Computed values

Task: estimate the DFT (r2SCAN) result for SrCu2Ge2 (I4/mmm).
Answer: Sr 4d partial density of states at the Fermi level per eV per Sr atom 0.28, Cu 3d partial density of states at the Fermi level per eV per Cu atom 0.13, Ge 4s partial density of states at the Fermi level per eV per Ge atom 0.037 and Ge 4p partial density of states at the Fermi level per eV per Ge atom 0.40